Simulation summary

- CaZnO2 (Cmcm): HSE06 unit cell volume (Z = 4) 200.6 Å³
- SnS2Br2 (P21/c): HSE06+D3 unit cell volume 253.8 Å³, number of atoms in the cell 10, volume per atom 25.38 Å³
- TiNb₂Ca₃O₉ (P3̄m1): r2SCAN unit cell volume 185.0 Å³, number of atoms in the cell 15
- CsBrF (I4/mmm): SevenNet-l3i5 (machine-learned potential) unit cell volume 395.5 Å³, number of atoms in the cell 12
- CuFeLa₂Ge₂ (P6̄m2): PBEsol unit cell volume 126.2 Å³, number of formula units Z 1
- K₃CsSSe (R3m): PET-OMAD-S (machine-learned potential) unit cell volume (hexagonal axes) 676.8 Å³, number of formula units Z 3
- In5Zn (Pmma): PBEsol unit cell volume (12 atoms) 288.3 Å³
- SnZnAsSb (I2₁2₁2₁): PBEsol unit cell volume 447.9 Å³, number of formula units Z 4
- scheelite-type YVO4 (I41/a): HSE06 unit cell volume 282.1 Å³, number of atoms in the cell 24
- OsLaRb₂O₆ (Fm3̄m): r2SCAN unit cell volume 628.9 Å³, number of atoms in the cell 40, volume per atom 15.72 Å³
- SnSrO₃ (Imma): rigid-ion Morse (force field) unit cell volume (Z = 4) 267.7 Å³, volume per atom 13.38 Å³
- La₆AsSe₂S₃ (C2/m): r2SCAN+rVV10 unit cell volume 644.6 Å³, number of atoms in the cell 24
- RbBi2F7 (Cmm2): HSE06 unit cell volume (Z = 2) 375.0 Å³, volume per atom 18.75 Å³
- Hf₄SnSrBa₂O₁₂ (I4/mmm): MACE-MPA-0 (machine-learned potential) unit cell volume (40 atoms) 581.8 Å³
- Li₄OBr₂ (Fmmm): r2SCAN unit cell volume (Z = 4) 416.6 Å³
- TlAgNa₂Br₃Cl₃ (P1): r2SCAN+SOC unit cell volume 273.8 Å³, number of formula units Z 1